Calculated properties

According to Boltzmann equation in r2SCAN+rVV10, Ag3AuGa4Te8 in P-4 (temperature: 300) has a r²SCAN+rVV10 κl,avg at T = 300 K of 0.61 W m⁻¹ K⁻¹, a smallest eigenvalue of the κL tensor at 300 K (r2SCAN-BTE) of 0.51 W m⁻¹ K⁻¹, a ratio of κL in the most conductive direction to that in the least conductive at 300 K (Boltzmann transport, r²SCAN) of 1.29 and an average relative linewidth ⟨Γ/ω⟩ at 300 K from the r2SCAN phonon Boltzmann equation of 5.13 %.